{"formula": "K6Si2O7", "sg": "P21/c", "case": "electrons", "xc": "r2SCAN+SOC", "maximum power factor divided by relaxation time at 300 K [×10¹⁰ W/(m K² s)]": 2.9, "maximum power factor divided by relaxation time at 600 K [×10¹⁰ W/(m K² s)]": 8.0, "maximum power factor divided by relaxation time at 900 K [×10¹⁰ W/(m K² s)]": 15}
{"formula": "hexagonal YCu2Zn3", "sg": "P6/mmm", "xc": "DFT (r2SCAN)", "absorptive part of the interband relative permittivity at 3 eV": 8.8, "absorptive part of the interband relative permittivity at 5 eV": 7.8}